{"formula": "P-4m2 AlInAs2(100) [zincblende (110)] on F-43m CuI(110)", "xc": "r2SCAN+rVV10 with HSE06 band edges", "remark": "not checked against measurements", "valence offset (film less substrate) [eV]": 0.25, "conduction offset (film less substrate) [eV]": -0.91}
{"formula": "cubic SrTiO₃(100) covered by tetragonal Bi₂OS₂(001), lattice match 2", "xc": "r2SCAN+rVV10 with HSE06 band edges", "valence offset (film less substrate) [eV]": 1.62, "conduction offset (film less substrate) [eV]": -0.776}
{"formula": "F-43m GaSb(100) on Pnma LaAsTe(101)", "xc": "r2SCAN+rVV10 with HSE06 band edges", "valence offset (film less substrate) [eV]": 0.657, "conduction offset (film less substrate) [eV]": 0.816}
{"formula": "cubic ZrO₂(110) covered by trigonal SrMg₂As₂(101̄1)", "xc": "r2SCAN+rVV10 with HSE06 band edges", "valence offset (film less substrate) [eV]": 3.07, "conduction offset (film less substrate) [eV]": -0.0661}
{"formula": "hexagonal LaSeF(0001) covered by orthorhombic Cu₂ZnSiS₄(010)", "xc": "r2SCAN+rVV10 with HSE06 band edges", "valence offset (film less substrate) [eV]": -0.971, "conduction offset (film less substrate) [eV]": -0.719}
{"formula": "stannite-type Ag₂ZnSnS₄(001) covered by hexagonal MoS₂(0001)", "xc": "r2SCAN+rVV10 with HSE06 band edges", "valence offset (film less substrate) [eV]": -0.538, "conduction offset (film less substrate) [eV]": -0.417}
{"formula": "cubic MgAl₂O₄(110) covered by cubic CdTe(110)", "xc": "r2SCAN+rVV10 with HSE06 band edges", "valence offset (film less substrate) [eV]": 2.72, "conduction offset (film less substrate) [eV]": -3.26}
{"formula": "tetragonal Cs₂HgO₂(001) covered by orthorhombic BaZnF₄(010)", "xc": "r2SCAN+rVV10 with HSE06 band edges", "valence offset (film less substrate) [eV]": -3.45, "conduction offset (film less substrate) [eV]": 0.304}
{"formula": "I41/amd HfSiO4(101) on F-43m ScPdSb(110)", "xc": "r2SCAN+rVV10 with HSE06 band edges", "valence offset (film less substrate) [eV]": -5.16, "conduction offset (film less substrate) [eV]": 1.73}
{"formula": "tetragonal ZnGeAs₂(110) covered by cubic Si(110)", "xc": "r2SCAN+rVV10 with dielectric-dependent hybrid r2SCAN band edges", "remark": "not checked against measurements", "valence offset (film less substrate) [eV]": -0.32, "conduction offset (film less substrate) [eV]": -0.19}
{"formula": "cubic PbSe(100) covered by cubic Si(100)", "xc": "r2SCAN+rVV10 with HSE06 band edges", "valence offset (film less substrate) [eV]": -0.291}
{"formula": "tetragonal PbTiO₃(100) covered by cubic CdSe(110)", "xc": "r2SCAN+rVV10 with HSE06 band edges", "valence offset (film less substrate) [eV]": 0.63, "conduction offset (film less substrate) [eV]": -0.84}
{"formula": "R-3c TeO3(11-20) on I4/mmm BaO2(110)", "xc": "r2SCAN+rVV10 with HSE06 band edges", "valence offset (film less substrate) [eV]": -0.82, "conduction offset (film less substrate) [eV]": -1.53}
{"formula": "Fm-3m KBr(100) on P-4m2 CdZnTe2(100) [zincblende (110)]", "xc": "r2SCAN+rVV10 with HSE06 band edges", "valence offset (film less substrate) [eV]": -1.99, "conduction offset (film less substrate) [eV]": 2.00}
{"formula": "orthorhombic AlGaN₂(100) [wurtzite (11-20)] covered by layered perovskite Ca₃Ti₂O₇(110)", "xc": "r2SCAN+rVV10 with HSE06 band edges", "valence offset (film less substrate) [eV]": -1.13, "conduction offset (film less substrate) [eV]": -1.49}
{"formula": "mullite-type Bi₂Al₄O₉(010) covered by cubic K₂SiF₆(110)", "xc": "r2SCAN+rVV10 with HSE06 band edges", "valence offset (film less substrate) [eV]": -3.86, "conduction offset (film less substrate) [eV]": 2.49}
{"formula": "trigonal Te(101̄0) covered by monoclinic MgV₂O₆(001)", "xc": "r2SCAN+rVV10 with HSE06 band edges", "valence offset (film less substrate) [eV]": -3.26, "conduction offset (film less substrate) [eV]": 0.31}
{"formula": "tetragonal BaZrN₂(001) covered by cubic NaF(100)", "xc": "r2SCAN+rVV10 with HSE06 band edges", "valence offset (film less substrate) [eV]": -5.79, "conduction offset (film less substrate) [eV]": 1.06}
{"formula": "cubic RuTe₂(100) covered by NaCl-type NaI(100)", "xc": "r2SCAN+rVV10 with HSE06 band edges", "valence offset (film less substrate) [eV]": -1.42, "conduction offset (film less substrate) [eV]": 2.35}
{"formula": "cubic CuI(110) covered by cubic antiperovskite Sr₃BiN(110)", "xc": "r2SCAN+rVV10 with HSE06 band edges", "valence offset (film less substrate) [eV]": 1.48, "conduction offset (film less substrate) [eV]": -0.347}
{"formula": "tetragonal MgF₂(100) covered by monoclinic Sr₂B₂O₅(001)", "xc": "r2SCAN+rVV10 with HSE06 band edges", "valence offset (film less substrate) [eV]": 3.28, "conduction offset (film less substrate) [eV]": -0.186}
{"formula": "tetragonal AgInS₂(101) covered by tetragonal ZnSnP₂(101), lattice match 2", "xc": "r2SCAN+rVV10 with dielectric-dependent hybrid r2SCAN band edges", "remark": "this method missed its lab check", "valence offset (film less substrate) [eV]": 0.71, "conduction offset (film less substrate) [eV]": 0.74}
{"formula": "Fm-3m RbCl(100) on Pm-3m BaSnO3(100)", "xc": "r2SCAN+rVV10 with HSE06 band edges", "valence offset (film less substrate) [eV]": -1.08, "conduction offset (film less substrate) [eV]": 2.63}
{"formula": "tetragonal PtS(112) covered by β-BaCu₄S₃(010)", "xc": "r2SCAN+rVV10 with HSE06 band edges", "valence offset (film less substrate) [eV]": 0.365, "conduction offset (film less substrate) [eV]": -0.335}
{"formula": "rhombohedral BaSiF₆(112̄0) covered by cubic Rb₂O(111)", "xc": "r2SCAN+rVV10 with HSE06 band edges", "valence offset (film less substrate) [eV]": 5.63, "conduction offset (film less substrate) [eV]": -1.94}
{"formula": "tetragonal AlGaAs₂(100) [zincblende (110)] covered by palmierite-type Sr₃V₂O₈(0001)", "xc": "r2SCAN+rVV10 with HSE06 band edges", "valence offset (film less substrate) [eV]": -2.94, "conduction offset (film less substrate) [eV]": 0.544}
{"formula": "tetragonal CuInS₂(101) covered by orthorhombic Ba₂ZnSb₂(010)", "xc": "r2SCAN+rVV10 with HSE06 band edges", "valence offset (film less substrate) [eV]": 0.643, "conduction offset (film less substrate) [eV]": 0.0703}
{"formula": "P-3m1 Er2O2Se(01-11) on P42/mnm SnO2(101)", "xc": "r2SCAN+rVV10 with HSE06 band edges", "remark": "4f levels left out", "valence offset (film less substrate) [eV]": 2.14, "conduction offset (film less substrate) [eV]": 2.26}
{"formula": "rhombohedral KLaO₂(0001) covered by cubic Si(110), lattice match 4", "xc": "r2SCAN+rVV10 with HSE06 band edges", "valence offset (film less substrate) [eV]": 0.336, "conduction offset (film less substrate) [eV]": -3.68}
{"formula": "cubic MgS(100) covered by cubic LiCl(100)", "xc": "r2SCAN+rVV10 with HSE06 band edges", "valence offset (film less substrate) [eV]": -2.49, "conduction offset (film less substrate) [eV]": 1.57}
{"formula": "orthorhombic YF₃(111) covered by cubic CdTe(110)", "xc": "r2SCAN+rVV10 with HSE06 band edges", "valence offset (film less substrate) [eV]": 4.95, "conduction offset (film less substrate) [eV]": -4.08}
{"formula": "F-43m AlSb(110) on Cmce LaOS(201)", "xc": "r2SCAN+rVV10 with HSE06 band edges", "valence offset (film less substrate) [eV]": 1.18, "conduction offset (film less substrate) [eV]": 0.22}